crystal	symmetry	functional	remark	result
ordered Ga0.875Al0.125P	F-43m, cubic	DFT (r2SCAN)	-	ρ 3.91 g/cm^3; E_hull (compound itself excluded from the hull) 1 meV per atom; crystal binding energy relative to isolated atoms 3.71 eV per atom
intermetallic BaInPb	Pnma, orthorhombic	DFT (r2SCAN)	-	ρ 7.25 g/cm^3; E_hull (compound itself excluded from the hull) 39 meV per atom; crystal binding energy relative to isolated atoms 3.05 eV per atom; density of states at the Fermi energy 0.26 per eV per atom
rubidium hafnium tantalum nitride (RbHf2TaN4)	P-6m2, hexagonal	DFT (r2SCAN)	-	ρ 10.68 g/cm^3; E_hull (compound itself excluded from the hull) 58 meV per atom; crystal binding energy relative to isolated atoms 6.53 eV per atom
intermetallic La3In5	Cmcm, orthorhombic	r2SCAN+rVV10	-	ρ 7.07 g/cm^3; E_hull (compound itself excluded from the hull) -14 meV per atom; crystal binding energy relative to isolated atoms 3.93 eV per atom; density of states at the Fermi energy 0.62 per eV per atom
intermetallic Ti2PdCu2	P4/nmm, tetragonal	DFT (r2SCAN)	-	ρ 7.71 g/cm^3; E_hull (compound itself excluded from the hull) 14 meV per atom; crystal binding energy relative to isolated atoms 4.57 eV per atom; density of states at the Fermi energy 0.41 per eV per atom
lithium nickel oxide (Li2Ni31O32)	R-3m, rhombohedral	DFT (r2SCAN)	-	ρ 6.68 g/cm^3; E_hull (compound itself excluded from the hull) 25 meV per atom; crystal binding energy relative to isolated atoms 4.85 eV per atom
Nd2Ti3O8Br2	Pbcn, orthorhombic	r2SCAN+rVV10	-	ρ 5.39 g/cm^3; E_hull (compound itself excluded from the hull) 17 meV per atom
a-Co0.66B0.2P0.14	-	DFT (r2SCAN)	a learned potential made the glass	mass density 7.74 g/cm^3
HfAs2O7	C2, monoclinic	DFT (r2SCAN)	-	ρ 5.19 g/cm^3; crystal binding energy relative to isolated atoms 5.27 eV per atom
amorphous As50In10Ge8Se32	-	r2SCAN+rVV10	a learned potential made the glass	mass density 4.95 g/cm^3
Mn2Ni6GaGe	R-3m	revTPSS	-	ρ 9.07 g/cm^3; density of states at the Fermi energy 0.78 per eV per atom
melt-quenched amorphous silicon aluminum oxynitride (Si0.93Al0.07O1.045N0.614)	-	r2SCAN+rVV10	a learned potential made the glass	mass density 2.593 g/cm^3; Young's modulus E 133.555 GPa; average cation coordination 3.996; mean bond length ⟨d⟩ 1.685 Å; E_form -2.170 eV per atom
calcium cobalt aluminum silicide (CaCo2AlSi2)	Cmmm, orthorhombic	DFT (r2SCAN)	-	ρ 4.56 g/cm^3; E_hull (compound itself excluded from the hull) 184 meV per atom; crystal binding energy relative to isolated atoms 4.44 eV per atom; density of states at the Fermi energy 0.65 per eV per atom
rhodium titanium sulfide (RhTiS3)	P2_1/m, monoclinic	r2SCAN+rVV10	-	ρ 4.75 g/cm^3; E_hull (compound itself excluded from the hull) 51 meV per atom; crystal binding energy relative to isolated atoms 5.11 eV per atom; density of states at the Fermi energy 0.42 per eV per atom
Mn2CoIrSi2	Pmn21	DFT (r2SCAN)	-	ρ 8.75 g/cm^3; E_hull (compound itself excluded from the hull) 18 meV per atom; crystal binding energy relative to isolated atoms 5.18 eV per atom; density of states at the Fermi energy 0.19 per eV per atom
Ba2AgO2F	R-3m	DFT (r2SCAN)	-	ρ 5.315 g/cm^3; mean nearest-neighbor separation 2.348 Å; a-axis length 4.186 Å; lattice parameter c 26.78 Å; Ag-site bond length averaged over the 2 nearest neighbours 2.027 Å
HfPdGa	P-6m2	DFT (r2SCAN)	-	ρ 11.56 g/cm^3; mean nearest-neighbor separation 2.667 Å; a-axis length 4.369 Å; lattice parameter c 3.082 Å; Pd-site bond length averaged over the 3 nearest neighbours 2.522 Å
NdZnAsO	P4/nmm, tetragonal	r2SCAN+rVV10	-	ρ 6.87 g/cm^3; E_hull (compound itself excluded from the hull) -100 meV per atom
intermetallic PdIn6Bi2	P-62m, hexagonal	r2SCAN+rVV10	elastically unstable	ρ 8.58 g/cm^3
melt-quenched amorphous silicon aluminum oxynitride (Si0.83Al0.17O0.658N0.838)	-	r2SCAN+rVV10	a learned potential made the glass	mass density 2.917 g/cm^3; Young's modulus E 190.621 GPa; average cation coordination 4.025; mean bond length ⟨d⟩ 1.723 Å; E_form -1.862 eV per atom
intermetallic Zr8TaW	P-1, triclinic	DFT-PBEsol	-	ρ 8.693 g/cm^3; mean nearest-neighbor separation 2.836 Å; a-axis length 5.757 Å; unit-cell parameter b 5.759 Å; lattice parameter c 6.952 Å; average distance from W to its 8 nearest neighbors 2.834 Å
intermetallic NiCu3	P2/m, monoclinic	DFT (r2SCAN)	elastically unstable	ρ 9.26 g/cm^3
ordered Hf0.5Zr1.5Se3	C2/m, monoclinic	DFT (r2SCAN)	-	ρ 6.66 g/cm^3; E_hull (compound itself excluded from the hull) 27 meV per atom; crystal binding energy relative to isolated atoms 5.41 eV per atom; density of states at the Fermi energy 0.49 per eV per atom
yttrium palladium telluride (Y7Pd2Te2)	Imm2, orthorhombic	r2SCAN+rVV10	-	ρ 6.04 g/cm^3; E_hull (compound itself excluded from the hull) -14 meV per atom; crystal binding energy relative to isolated atoms 4.97 eV per atom; density of states at the Fermi energy 0.71 per eV per atom